1. LiCuPO4 (R-3): PET-OMat-S (machine-learned potential) (remark: not the ground state) unit cell volume (hexagonal axes, 42 atoms) 482.1 Å³